Computed values

MoNiP in P-62m was studied in DFT (r2SCAN), where its r2SCAN work of adhesion to Zn(0001) equals 1.85 J/m^2 and its wetting ratio Wad/2γ with Zn(0001) (r²SCAN) equals 2.372.